Calculated properties

According to r2SCAN, La2Pd6Zn (space group P-3m1) has an occupation n_3d per Zn atom of 10 and a zinc 3d band centre (filled states only, Fermi level at zero) of -7.22 eV.
According to r2SCAN+rVV10, C18H26N2Se2Sn (space group C2) has a calculated electronic band gap of 3.0 eV.